Computed values

We ran r2SCAN on double perovskite Sr<sub>2</sub>YRuO<sub>6</sub> (T = 600 K) and found that its force from third-order IFCs as % of that from second-order IFCs at classical thermal displacements is 21, its percent of heat-carrying phonon scattering due to four-phonon processes is 17 and its percentage of lattice thermal conductivity from wave-like tunnelling is 31.

When cubic ordered Mg<sub>0.75</sub>Hg<sub>0.25</sub>Te (space group P-43m, No. 215) is calculated with a fit to the RPA's screening (on r²SCAN's bands), the screening wavenumber is 1.09 Å⁻¹.